Simulation summary

* PdPt5As (P4/mmm): r²SCAN reflectance (450 nm) 57 %, reflectance (550 nm) 62 %, reflectance (633 nm) 62 %, reflectance (650 nm) 63 %
* trigonal Zr3C2 (P-3m1): r²SCAN reflectance (450 nm) 38 %, reflectance (550 nm) 40 %, reflectance (633 nm) 46 %, reflectance (650 nm) 47 %
* rhombohedral SnPd2Sr (R-3m): r²SCAN reflectance (450 nm) 40 %, reflectance (550 nm) 48 %, reflectance (633 nm) 54 %, reflectance (650 nm) 58 %
* tetragonal Zn3Ag2 (I4/mmm): r²SCAN reflectance (450 nm) 70 %, reflectance (550 nm) 69 %, reflectance (633 nm) 69 %, reflectance (650 nm) 71 %